Computed values

Within r2SCAN+U, TaTiCrO6 (P42nm, #102) is found to have a net magnetic moment of 0.00 μB/formula unit. LuYSc2O6 (Pmc21) was studied in DFT (r2SCAN), where its total spin moment equals 0.00 μB per formula unit. Fe21Mg2Ge6 (Fm-3m, #225) was studied in DFT (PBE) (remark: another spin order may be lower), where its magnetic moment per formula unit equals 49.04 μB. Within DFT (r2SCAN), SnNiCo (P63/mmc, #194) is found to have a magnetic moment of 0.00 μB/formula unit. Within hybrid DFT (HSE06), Sc2S3 (C2/m) is found to have a magnetic moment per formula unit of 0.00 μB. Within LAK, Co3VN (Pm-3m, #221) (remark: another spin order may be lower) is found to have a net magnetic moment per f.u. of 6.24 μB. Within DFT (r2SCAN), YLa5Ge4 (P4/mmm, #123) (remark: the magnetic order is undecided) is found to have a net magnetic moment of 0.00 μB per formula unit. Within hybrid DFT (HSE06), o-zirconium(IV) nitride is found to have a magnetic moment of 0.00 μB/formula unit. Within DFT (PBEsol), manganese(II) sulfide (P63/mmc, #194) (remark: not the ground state) is found to have a net magnetic moment of 4.16 μB per formula unit. Ir5Mn2TiC2 (P4/mbm, #127) was studied in DFT (PBE), where its net magnetic moment per f.u. equals 0.00 μB. SnBa (Cmcm, #63) was studied in r2SCAN+rVV10, where its total magnetic moment equals 0.00 μB per formula unit. perovskite copper(II) selenite was studied in r2SCAN+rVV10, where its net magnetic moment per f.u. equals 1.0 μB. Within DFT (LDA), FeAl3La4O12 (Im-3m, #229) (remark: another spin order may be lower) is found to have a total magnetization of 4.99 μB per formula unit. Within DFT (r2SCAN), TcTaHf (P4/nmm, #129) (remark: the magnetic order is undecided) is found to have a magnetic moment of 0.00 μB/formula unit. Within DFT (PBEsol), Ag4Ni5 (I4/m, #87) (remark: another spin order may be lower) is found to have a net magnetic moment of 1.69 μB per formula unit. Within hybrid DFT (HSE06), T′-neodymium cuprate (I4/mmm, #139) (remark: other calculations of this phase find no net moment) is found to have a magnetic moment of 6.63 μB/formula unit. Within DFT (r2SCAN), Mg26ThB54 (P6/mmm, #191) is found to have a net moment of 0.00 μB/formula unit. Within DFT (LDA), CuGdSrO4 (I4mm, #107) (remark: another spin order may be lower) is found to have a total spin moment of 6.98 μB per formula unit. silver trifluoride (P3221, #154) was studied in DFT (r2SCAN), where its net magnetic moment equals 0.00 μB/formula unit. anti-Ruddlesden-Popper Sr4Sb2O was studied in r2SCAN0, where its net magnetic moment equals 0.00 μB per formula unit. copper magnesium tin selenide (I-42m, #121) was studied in DFT (r2SCAN), where its total magnetic moment equals 0.00 μB/formula unit. Within DFT (r2SCAN), ZrCuGe (I4/mmm) is found to have a total spin moment of 0.00 μB/formula unit. AlSrK3O4 (C2, #5) was studied in DFT (PBE), where its net magnetic moment equals 0.00 μB per formula unit. GaInNa2Ge4N8 (P1, #1) was studied in r2SCAN+rVV10, where its total magnetic moment equals 0.00 μB per formula unit.